Computed values

lakargiite (calcium zirconium oxide), Zr vacancy (VZr) by r²SCAN with HSE06 band edges => transition level above valence band (+1/0) 1.44 eV, transition level below conduction band (+1/0) 4.21 eV, transition level above valence band (0/-3) 1.70 eV, transition level below conduction band (0/-3) 3.94 eV
AgNbS2 (space group No. 194) by r²SCAN+rVV10 => shear modulus 34 GPa, Young's modulus 92 GPa
ScPd3Ga2 (space group No. 164) by DFT-r2SCAN => plasma frequency 5.40 eV, rms Fermi velocity 6.63 ×10⁵ m/s, resistivity times mean free path 11.5 ×10⁻¹⁶ Ω m², lowest plasma frequency 4.53 eV, highest plasma frequency 5.79 eV, resistivity times mean free path along best axis 10.0 ×10⁻¹⁶ Ω m²
BaSiO3(001) (P2_12_12_1)/AgAlTe2(110) (I-42d) interface by r²SCAN+rVV10 => work of separation 0.51 J/m², shortest distance across 1.75 Å, interface dipole -1.80 eV
Ca2Mo3O8 (space group P-1) by r²SCAN+U => mean phonon frequency (Ca) 216 cm-1, mean phonon frequency (Mo) 230 cm-1, mean phonon frequency (O) 434 cm-1
MgRuGa (space group Pmmm) by SevenNet-l3i5 (machine-learned potential) => energy of formation -0.25 eV/atom
AgZn2Ga8 (space group No. 12) by DFT-r2SCAN => resistivity times mean free path along worst axis 19.4 ×10⁻¹⁶ Ω m²
Zr2Ru6B (space group No. 225) by DFT-r2SCAN => states at the Fermi level 0.98 per eV per atom
RaLaCrTiO6 (space group No. 216) by DFT-HSE06 => sizes of the largest moments within atomic spheres (Cr) 2.42 μB
W3CrO12 (space group I4mm) by SevenNet-l3i5 (machine-learned potential) => volume 14.0 Å³/atom
Sr2CeHfAs4 (space group P2/m) by r²SCAN+rVV10 => electron density of states mass 0.92 m_e, effective density of conduction states at 300 K 2.2e+19 per cm³, distance to the next conduction band 0.00 eV, hole mass 0.69 m_e, hole density of states mass 0.86 m_e, effective density of valence states at 300 K 2e+19 per cm³
NaTaF6 (space group Fm-3m) by DFT-PBEsol (remark: doubtful) => mean electron mass 7.40 m_e
TiVIr2 (space group Amm2) by DFT-r2SCAN => net moment 0.00 μB/atom
Ba2CoCuN (space group No. 123) by DFT-r2SCAN => elastic constant (C11) 99.5 GPa, elastic constant (C12) 27.2 GPa, elastic constant (C13) 14.2 GPa, elastic constant (C33) 207 GPa, elastic constant (C44) 16.9 GPa, elastic constant (C66) 17.1 GPa
Ba2Ag2Se3 (space group No. 12) by r²SCAN and r²SCAN+rVV10 => electronic permittivity 6.47, ionic permittivity 7.15, refractive index 2.54, birefringence 0.089, reflectance below the gap 0.190, electronic polarisability 30.3 Å³ per formula unit
Cs2RbPF6 (space group No. 225) by DFT (LDA) => energy of formation -2.89 eV/atom